formula; symmetry; theory; result
tetragonal CrRh2Ni9; P4/mmm; PBEsol; "cell volume V (12 atoms) 132.2 Å³; volume per atom 11.02 Å³"
MgCdSn; F-43m; r2SCANh; "cell volume V 309.7 Å³; number of atoms in the cell 12; volume per atom 25.81 Å³"
monoclinic PbSn5Se6; C2/m; WC; "cell volume V 656.2 Å³; number of atoms in the cell 24"
tetragonal perovskite lead(II) titanate; -; PBEsol+U; "cell volume V (5 atoms) 62.29 Å³; volume per atom 12.46 Å³"
cubic Rb2PbZnF6; Fm-3m; PBEsol; cell volume V (40 atoms) 694.3 Å³
orthorhombic CoPtCu; Imm2; PBEsol; "cell volume V 74.68 Å³; number of atoms in the cell 6"
orthorhombic BaMg2PtAg; Fmm2; PBEsol; "cell volume V 476.1 Å³; number of atoms in the cell 20; volume per atom 23.80 Å³"
hexagonal Y4C2BiS; P-6m2; r²SCAN; cell volume V (8 atoms) 168.0 Å³
hexagonal Eu2Os12As7; P-6; PBE+U; cell volume V (21 atoms) 344.0 Å³
monoclinic SnGe6C; Pm; PBEsol; cell volume V (8 atoms) 166.8 Å³
monoclinic Na12(CN2)5; C2/m; r2SCAN+rVV10; cell volume V (108 atoms) 1525 Å³
cubic La4P3; I-43d; r2SCAN+rVV10; "cell volume V 724.6 Å³; number of atoms in the cell 28"
monoclinic Cs2Li2TiTe4; P2; PET-MAD-S 1.6 (machine-learned potential); "cell volume V (Z = 1) 330.9 Å³; volume per atom 36.77 Å³"
triclinic InTe2; P1; r2SCAN+rVV10; cell volume V (72 atoms) 2566 Å³
hexagonal MoReS4; P-6m2; PBE+D3(BJ); "cell volume V 102.1 Å³; number of atoms in the cell 6"
tetragonal LaScNb2O8; I-4; PBEsol; "cell volume V 293.6 Å³; number of formula units Z 2"
tetragonal KMgP; P4/nmm; PW91; "cell volume V 153.1 Å³; number of atoms in the cell 6"
cubic LiNi2Be; Fm-3m; PBEsol; cell volume V (16 atoms) 148.2 Å³
Pt2S3; Pmmn; rev-vdW-DF2; "cell volume V 209.5 Å³; number of atoms in the cell 10"
NaScSi2O6; C2/c; MACE-MPA-0 (machine-learned potential); "cell volume V 473.9 Å³; number of formula units Z 4"
SrLaPt2P2; P-3m1; r²SCAN; "cell volume V (6 atoms) 129.7 Å³; volume per atom 21.61 Å³"
rhombohedral AcInSe2; R-3m; PBEsol; "cell volume V (hexagonal axes) 390.4 Å³; number of atoms in the cell 12; volume per atom 32.53 Å³"
rhombohedral beryllium orthosilicate; R-3; PBEsol; "cell volume V (hexagonal axes, 126 atoms) 1119 Å³; volume per atom 8.880 Å³"
MgZrTiO5; Amm2; r²SCAN; "cell volume V 398.1 Å³; number of formula units Z 4"